First-principles data

Boltzmann equation in PET-OMat, on a structure that the potential relaxed and DFT didn't predicts that La2O2S (space group P-3m1) (temperature: 300) has a mean lattice thermal conductivity at 300 K by the Boltzmann equation in a learned potential of 8.53 W/(m K), a lattice thermal conductivity in its best direction at 300 K by the Boltzmann equation in a learned potential of 9.32 W/(m K), a lattice thermal conductivity in its worst direction at 300 K by the Boltzmann equation in a learned potential of 6.96 W/(m K), a ratio of the best direction's lattice thermal conductivity to the worst's at 300 K by the Boltzmann equation in a learned potential of 1.34, a mean lattice thermal conductivity with one isotope of each element at 300 K by the Boltzmann equation in a learned potential of 8.55 W/(m K) and a mean width of the phonons, as a share of their frequency, at 300 K by the Boltzmann equation in a learned potential of 2.07 %. In the lab, it shows a thermal conductivity of 0.05 W/(cm K), or 5 W/(m K) (hexagonal, single crystal).